Calculated properties

r2SCAN+rVV10 run on KTl₃In₂I₆ (C2/m, No. 12) finished: unit cell volume (24 atoms) = 1004 Å³
r2SCAN run on Li₃CuSbO₅ (P-1, No. 2) finished: unit cell volume = 191.0 Å³, number of atoms in the cell = 20, volume per atom = 9.550 Å³